With MACE-MPA-0 (machine-learned potential), we obtain for K3AgBr2 (space group I4/mmm) a volume of the unit cell of 472.9 Å³ and a number of formula units Z of 2.

Calculations on Ga2Al3As5 (space group R3m) with PET-OMAD-S (machine-learned potential) yield a volume of the unit cell (hexagonal axes) of 685.0 Å³ and a number of formula units Z of 3.

Calculations on Co2MgAl (space group I4/mmm, tetragonal) with r2SCAN+rVV10 yield a volume of the unit cell (Z = 2) of 96.22 Å³ and a volume per atom of 12.03 Å³.

With r2SCAN+U, we obtain for BeCr2O4 (space group Pnma) a volume of the unit cell of 253.7 Å³ and a number of atoms in the cell of 28.

Calculations on TiPt2S2Se4 (space group P-3m1, trigonal) with r2SCAN+D3(BJ) yield a volume of the unit cell of 187.7 Å³ and a number of formula units Z of 1.

With MACE-MPA-0 (machine-learned potential), we obtain for MoPd2NiGe2 (space group P-4m2, tetragonal) a volume of the unit cell (6 atoms) of 90.22 Å³.

With GGA-PBEsol, we obtain for NbMoWPt2Si6 (space group P1) a volume of the unit cell of 157.3 Å³ and a number of atoms in the cell of 11.

With WC, we obtain for Hf6CN5 (space group P-3m1, trigonal) a volume of the unit cell (Z = 1) of 139.2 Å³.